Calculated properties

Within r2SCAN, Rb3TaS4 (I-43m) is found to have a net magnetic moment of 0.00 μB/formula unit.

Ca2 In1 Pt2 (C2/c) was studied in r2SCAN, where its net magnetic moment equals 0.00 μB/formula unit.

Ag1 O3 Ta1 (R-3c) was studied in HSE06, where its net magnetic moment equals 0.00 μB/formula unit.

As8 Ir1 Rh15 (P-42m) was studied in r2SCAN, where its net magnetic moment equals 0.00 μB/formula unit.

Within r2SCAN, Gd3YC2Te2 (P3m1) is found to have a net magnetic moment of 7.05 μB/formula unit.

Within r2SCAN, Ni6 Ti1 W1 (Pmm2) is found to have a net magnetic moment of 0.00 μB/formula unit.

B2 F2 Ge1 O3 (C2/m) was studied in r2SCAN+D4, where its net magnetic moment equals 0.00 μB/formula unit.

Np2 Se5 (P4_2/nmc) was studied in rVV10 (remark: doubtful: the k-mesh, or the interpolation on it, may be too coarse), where its net magnetic moment equals 6.35 μB/formula unit.

Within r2SCAN, Cu1 K1 S3 Zr1 (Cmcm) is found to have a net magnetic moment of 0.00 μB/formula unit.

Within r2SCAN, Be1 Cd1 Se2 (I-42d) is found to have a net magnetic moment of 0.00 μB/formula unit.

In2 N1 Sr4 (Cmmm) was studied in r2SCAN, where its net magnetic moment equals 0.00 μB/formula unit.

calcium ferrite-type SrIn2O4 was studied in r2SCAN+rVV10, where its net magnetic moment equals 0.00 μB/formula unit.

Fe1 Ni1 O4 V1 (Pnma) was studied in r2SCAN+U, where its net magnetic moment equals 0.00 μB/formula unit.

Ge1 Mn1 Sc1 (P4/nmm) was studied in r2SCAN (remark: other calculations of this phase find no net moment), where its net magnetic moment equals 3.75 μB/formula unit.

Ga1 Sr1 Te4 Y1 (Pnma) was studied in r2SCAN, where its net magnetic moment equals 0.00 μB/formula unit.

rhombohedral La2Ni7 was studied in r2SCAN (remark: the magnetic order is undecided), where its net magnetic moment equals 1.33 μB/formula unit.

Within r2SCAN, As24 O41 V2 (P222) is found to have a net magnetic moment of 0.00 μB/formula unit.

Within HSE06, Cu2 S3 Si1 (Cmc2_1) is found to have a net magnetic moment of 0.00 μB/formula unit.

CaThN2 (I41/amd) was studied in r2SCAN, where its net magnetic moment equals 0.00 μB/formula unit.

Within HSE06, Ca5 O15 Ta4 (P-3c1) is found to have a net magnetic moment of 0.00 μB/formula unit.

Cr2 Ge3 O9 (C2/c) was studied in r2SCAN, where its net magnetic moment equals 0.00 μB/formula unit.

Ga1 Ni1 O6 Sn2 (R3) was studied in AM05 (remark: another spin order may be lower), where its net magnetic moment equals 1.44 μB/formula unit.

Within PBEsol, Au4 Ce1 Ga1 Zn1 (I-4m2) (remark: another spin order may be lower) is found to have a net magnetic moment of 0.53 μB/formula unit.

Al4 Ni1 Si2 Sr1 (P4/mmm) was studied in r2SCAN, where its net magnetic moment equals 0.00 μB/formula unit.